Simulation summary

Crystal; Symmetry; System; Functional; Remark; Result
Cs4RbCl5; Immm, No. 71; -; r2SCAN+rVV10; -; "conduction-band density-of-states effective mass 0.42 m0; 300 K effective density of conduction-band states NC 6.8e+18 cm⁻³; CB1–CB2 separation 0.49 eV; effective mass (holes) 6.1 m0; density-of-states mass md* for holes 21 m0; NV (300 K) 2.5e+21 cm⁻³"
RbTlAgBr6; C2, No. 5; -; r2SCAN+rVV10; -; "Ag–Br nearest-neighbor distance 2.60 Å; Tl–Br nearest-neighbor distance 2.66 Å; Rb–Br nearest-neighbor distance 3.34 Å"
BaFe(AsO4)2; C2/m, No. 12; -; r2SCAN+U; -; "main component Vzz of the EFG tensor at Ba -15.8 ×10²¹ V/m²; EFG asymmetry parameter η at the Ba site 0.21; Ba quadrupolar coupling constant CQ (absolute value) 90.0 MHz; highest Ba NQR frequency 45.3 MHz; main component Vzz of the EFG tensor at Fe 1.40 ×10²¹ V/m²; EFG asymmetry parameter η at the Fe site 0.11"
Cs2SnI3Cl; Immm; -; r2SCAN+rVV10; -; computed band gap 1.07 eV
HgZnTe2; I-42d, No. 122; -; r2SCAN+rVV10; -; "energy above the convex hull 3 meV/atom; cohesive energy of the solid 2.20 eV per atom; calculated density 6.94 g/cm³; formation energy per atom including spin-orbit coupling -0.349 eV per atom"
HfZrPd2Cu2Al2; P-4m2, No. 115; -; r2SCAN; -; "small-sphere absorption in water over the 400–700 nm range 17 μm²/μm³; small-sphere absorption in water over the 700–1350 nm range 5.4 μm²/μm³"
amorphous Ge46Sb19As5Te30; -; -; r2SCAN+rVV10; a learned potential made the glass; "harmonic heat capacity at 100 K 0.189 J g⁻¹ K⁻¹; harmonic heat capacity at 150 K 0.219 J g⁻¹ K⁻¹; harmonic heat capacity at 200 K 0.232 J g⁻¹ K⁻¹; harmonic heat capacity at 250 K 0.239 J g⁻¹ K⁻¹; harmonic heat capacity at 300 K 0.243 J g⁻¹ K⁻¹; harmonic heat capacity at 400 K 0.247 J g⁻¹ K⁻¹"
CuNiCo4S8; F-43m; -; r2SCAN; -; compression modulus 109 GPa
MgZn2Te3; Cc; (010) surface, ending in MgZnTe2 over ZnTe; r2SCAN+rVV10; -; direction-averaged surface stress (tensile positive) 0.3 N/m
SrAg2Al2(100) surface; I4/mmm, No. 139; 8.7 Å thick layer; SCAN+rVV10; doubtful; DOS within ~0.2 eV of EF 0.612 states/eV per atom
Cu2MoBr6; R-3, No. 148; lattice parameters set to Cu2MoCl6 values; HSE06; -; maximum local spin moment 1.800 μB
Sr4CrMoO8; C2/m, No. 12; 600 K; r2SCAN+U; -; "κ_lat (a axis) 3.1 W/(m·K); κL along b 2.6 W/(m·K); lattice thermal conductivity along the c axis 3.0 W/(m·K)"